Crystal & Method & Remark & E_c − E_F at the interface [eV] & E_F − E_v at the interface [eV] \\
\hline
Ta4AlC3(0001)/boron subphosphide (01-12) interface & r²SCAN+rVV10 with HSE06 band edges & this method failed a lab check: a barrier's change between two metals on one substrate & 1.03 & 2.17 \\